First-principles data

[r2SCAN with spin–orbit coupling] RbInTe2 (I4/mcm), hole carriers: peak relaxation-time-normalized power factor at room temperature = 7.5 ×10¹⁰ W/(m K² s), peak relaxation-time-normalized power factor at 600 K = 21 ×10¹⁰ W/(m K² s), peak relaxation-time-normalized power factor at 900 K = 31 ×10¹⁰ W/(m K² s)
[r2SCAN+rVV10] film of KCuO2(110) on Ge(110): work of separation = 1.09 J/m^2, closest atomic contact across the interface = 1.86 angstrom, interface dipole potential = -1.83 eV
[LDA] Sr2CuZn (R3m) (remark: doubtful: it includes the strain energy of another functional's geometry): ΔEf = -0.11 eV per atom
[r2SCAN+U] Mg3MnO2(BO3)2 (C2/m): Vzz at the Mn nucleus = 2.15 ×10²¹ V/m², η of the EFG at Mn = 0.89, magnitude of the Mn quadrupole coupling constant = 17.2 MHz, highest Mn NQR frequency = 4.62 MHz, Vzz at the B nucleus = 2.73 ×10²¹ V/m², η of the EFG at B = 0.60